Simulation summary

## strontium pyroantimonate in #63
MACE-MPA-0 (machine-learned potential) results
conventional cell volume (44 atoms): 645.1 Å³

## W3Cu in #10
DFT-PBE results
volume of the unit cell (8 atoms): 122.5 Å³
volume per atom: 15.31 Å³

## Na2Li2MoO4 in #12
DFT-r2SCAN results
conventional cell volume (18 atoms): 205.7 Å³

## Mg3Pd in #185
DFT-r2SCAN results
unit-cell volume (24 atoms): 458.2 Å³

## AgGaTe2 in I-42d
r2SCAN+rVV10 results
conventional cell volume (Z = 4): 484.0 Å³

## CuInTeS in #24
HSE06+D3 results
unit cell volume (16 atoms): 393.1 Å³

## Ni2Pt5Ge in #55
DFT-r2SCAN results
cell volume (Z = 2): 227.2 Å³

## CdPb3Zn4Se8 in #156
DFT-HSE06 results
unit cell volume: 463.6 Å³
number of atoms in the cell: 16
volume per atom: 28.98 Å³